Calculated properties

Calculations on Gd2YMn4Sn4 (Immm) with r²SCAN (remark: not the ground state) yield a net magnetic moment of 29.42 μB per formula unit.